According to r²SCAN, the Mg-Cu-Ga compound Mg7Cu2Ga2 in C2/m has a resistivity times mean free path along worst axis of 16.8 ×10⁻¹⁶ Ω m².

According to r²SCAN, ScGa2Ge in P4/mmm has a resistivity times mean free path along worst axis of 10.5 ×10⁻¹⁶ Ω m².

According to r²SCAN, the iron germanide Fe2Ge3 in R-3c has a resistivity times mean free path along worst axis of 70.4 ×10⁻¹⁶ Ω m².

According to r²SCAN, La2RhPt7P in Amm2 has a resistivity times mean free path along worst axis of 31.5 ×10⁻¹⁶ Ω m².